DFT results

Ca2AgZn (space group P4/mmm) | r2SCAN | ρλ along the worst axis 10.5 ×10⁻¹⁶ Ω m²
Y2SnN (space group P63/mmc) | r2SCAN | ρλ along the worst axis 102 ×10⁻¹⁶ Ω m²
TiMnCu4Zn2 (space group P4/mmm) | r2SCAN | ρλ along the worst axis 25.8 ×10⁻¹⁶ Ω m²
Ba2In5Ge3 (space group P-4m2) | r2SCAN | ρλ along the worst axis 240 ×10⁻¹⁶ Ω m²
La4Si4I3 (space group C2/m) | r2SCAN+rVV10 | ρλ along the worst axis 882 ×10⁻¹⁶ Ω m²
Y5BS4 (space group I4/m) | r2SCAN | ρλ along the worst axis 22.8 ×10⁻¹⁶ Ω m²
Sc6NiSn2 (space group P-62m) | r2SCAN | ρλ along the worst axis 65.4 ×10⁻¹⁶ Ω m² | spin polarization P of the electric current 30 %
Hf3VP4 (space group P3m1) | r2SCAN | ρλ along the worst axis 70.6 ×10⁻¹⁶ Ω m²
BaPdO2 (space group P4/mmm) | r2SCAN | ρλ along the worst axis 85.0 ×10⁻¹⁶ Ω m²
BaYPdTe3 (space group Cmcm) | r2SCAN+rVV10 | ρλ along the worst axis 61.4 ×10⁻¹⁶ Ω m²
FeIr2 (space group Cm) | r2SCAN | ρλ along the worst axis 21.9 ×10⁻¹⁶ Ω m²
Ca4Zn3Si (space group Pmm2) | r2SCAN | ρλ along the worst axis 71.0 ×10⁻¹⁶ Ω m²
Zr2TiNi3PdAs4 (space group Pm) | r2SCAN | ρλ along the worst axis 126 ×10⁻¹⁶ Ω m²
ordered Ba0.5Ca0.5Pt (space group P-6m2) | r2SCAN | ρλ along the worst axis 56.6 ×10⁻¹⁶ Ω m²
MoRh2Ir (space group Cmcm) | r2SCAN | ρλ along the worst axis 10.9 ×10⁻¹⁶ Ω m²
Th8Al4H11 (space group P-42m) | r2SCAN | ρλ along the worst axis 87.4 ×10⁻¹⁶ Ω m²
ordered Ti2Ge0.5Si0.5 (space group P4/mcc) | r2SCAN | ρλ along the worst axis 28.7 ×10⁻¹⁶ Ω m²
NbMo2B4 (space group Immm) | r2SCAN | ρλ along the worst axis 11.1 ×10⁻¹⁶ Ω m²
TbRhIn5 (space group P4/mmm) | r2SCAN | ρλ along the worst axis 28.4 ×10⁻¹⁶ Ω m²
La10In3Sn3 (space group P-62m) | r2SCAN | ρλ along the worst axis 84.8 ×10⁻¹⁶ Ω m² | spin polarization P of the electric current 1 %
NdCu4P2 (space group Pnnm) | r2SCAN | ρλ along the worst axis 44.8 ×10⁻¹⁶ Ω m²
Sr4PtCu3 (space group Pmm2) | r2SCAN | ρλ along the worst axis 46.5 ×10⁻¹⁶ Ω m²
BaLa4Sb5 (space group Immm) | r2SCAN+rVV10 | ρλ along the worst axis 45.3 ×10⁻¹⁶ Ω m²
MgPdZn2 (space group Pmmn) | r2SCAN | ρλ along the worst axis 12.5 ×10⁻¹⁶ Ω m²
Ba8Ag3Au (space group R-3m) | r2SCAN+rVV10 | ρλ along the worst axis 55.7 ×10⁻¹⁶ Ω m² | spin polarization P of the electric current -5 %
LiNb2B6 (space group P6/mmm) | r2SCAN | ρλ along the worst axis 17.8 ×10⁻¹⁶ Ω m²
CrRu (space group Cmmm) | r2SCAN | ρλ along the worst axis 19.6 ×10⁻¹⁶ Ω m²
Pd3Sn2Ge (space group P21/m) | r2SCAN | ρλ along the worst axis 31.7 ×10⁻¹⁶ Ω m²
Sr2PdAu3Sn4 (space group P-4m2) | r2SCAN | ρλ along the worst axis 25.8 ×10⁻¹⁶ Ω m²
LaYPt4In2 (space group P-6m2) | r2SCAN | ρλ along the worst axis 22.6 ×10⁻¹⁶ Ω m²
Ca3Pt3Zn (space group Cmcm) | r2SCAN | ρλ along the worst axis 25.6 ×10⁻¹⁶ Ω m²
LaCoRhGe2 (space group I-4m2) | r2SCAN | ρλ along the worst axis 19.3 ×10⁻¹⁶ Ω m²